{"formula": "indium disilicate (In₂Si₂O₇)", "sg": "#12", "case": "biaxially strained by -1.5% in the (010) plane", "xc": "PBEsol", "conduction-band effective mass [m_e]": 0.36}
{"formula": "Ba₃SrCa₂S₆", "sg": "#8", "xc": "r2SCAN", "remark": "doubtful", "conduction-band effective mass [m_e]": 0.44}
{"formula": "AgAlSTe", "sg": "I212121", "xc": "PBEsol", "conduction-band effective mass [m_e]": 0.17}
{"formula": "Pd₃PtAg₂S₆", "sg": "#164", "xc": "LMBJ", "remark": "doubtful", "conduction-band effective mass [m_e]": 0.38}
{"formula": "olivine-type NaGdGeO₄", "xc": "r2SCAN", "conduction-band effective mass [m_e]": 0.49}
{"formula": "CuInAl₂Ga₂O₈", "sg": "#44", "xc": "r2SCAN", "remark": "doubtful: the gap is so narrow that the bands may be inverted", "conduction-band effective mass [m_e]": 0.84}
{"formula": "Ag₂GaBS₄", "sg": "#82", "xc": "PBEsol", "conduction-band effective mass [m_e]": 0.19}
{"formula": "Ba₄SiGe₃O₁₂", "sg": "#1", "xc": "PBEsol", "conduction-band effective mass [m_e]": 0.44}
{"formula": "Na₄Pa₃TaN₈", "sg": "#166", "xc": "r2SCAN", "conduction-band effective mass [m_e]": 4.40}
{"formula": "C₁₄H₁₂N₆O₆Zn", "sg": "#14", "xc": "r²SCAN+rVV10", "conduction-band effective mass [m_e]": 4.10}
{"formula": "Al₃SbAs₂", "sg": "#119", "xc": "PBEsol", "remark": "doubtful", "conduction-band effective mass [m_e]": 0.33}
{"formula": "SrPd(PO₄)₂", "sg": "#15", "xc": "r2SCAN", "conduction-band effective mass [m_e]": 2.60}